Simulation summary

When Sc3FeSi3 (Pnma) is calculated with r²SCAN, the cell volume V is 471.5 Å³ and the number of atoms in the cell is 28.

When Sr4Ir2CoPt (Pm) is calculated with SevenNet-l3i5 (machine-learned potential), the volume of the unit cell is 267.2 Å³, the number of atoms in the cell is 8 and the volume per atom is 33.40 Å³.

We ran r²SCAN on Pd4Pt8Te5 (I4/mmm) and found that its cell volume V (34 atoms) is 648.7 Å³ and its volume per atom is 19.08 Å³.

We ran r²SCAN on AcMgON (Pca2₁) and found that its cell volume V (16 atoms) is 265.9 Å³ and its volume per atom is 16.62 Å³.

We ran r²SCAN on Ag₃Au₃Cu (Imm2) and found that its unit cell volume is 232.7 Å³ and its number of formula units Z is 2.

When C14 ZrMn₂ (P6₃/mmc) is calculated with LDA, the cell volume V is 160.5 Å³, the number of formula units Z is 4 and the volume per atom is 13.38 Å³.

We ran rSCAN on delta-WN (P-6m2) and found that its volume of the conventional unit cell (2 atoms) is 20.29 Å³.

We ran r²SCAN on Sc₂In₃Al₂N₇ (R3m) and found that its unit-cell volume (hexagonal axes) is 465.2 Å³ and its number of atoms in the cell is 42.

When In₂CS (P3m1) is calculated with PBEsol, the unit cell volume (4 atoms) is 82.33 Å³.

When W₃MoS₈ (Imm2) is calculated with PET-OMat-S+D3(BJ) (machine-learned potential), the unit cell volume is 422.3 Å³ and the number of atoms in the cell is 24.

We ran PBE on PbGe (R3m) and found that its unit cell volume (hexagonal axes, Z = 15) is 1023 Å³.

When PbSrTi₂O₆ (Pmm2) is calculated with SevenNet-0 (machine-learned potential), the unit cell volume (10 atoms) is 140.4 Å³.

We ran N12 on Ti₃Cu₃S₈ (R-3m) and found that its volume of the unit cell (hexagonal axes) is 714.6 Å³ and its number of formula units Z is 3.

When CaSO4 (P6222) is calculated with PBE, the unit-cell volume (Z = 3) is 274.7 Å³ and the volume per atom is 15.26 Å³.

When MgZnSi2N4 (I-4) is calculated with PBEsol, the cell volume is 166.5 Å³ and the number of formula units Z is 2.

We ran r2SCAN+rVV10 on Zn2OSe (P41212) and found that its unit-cell volume (Z = 4) is 270.1 Å³.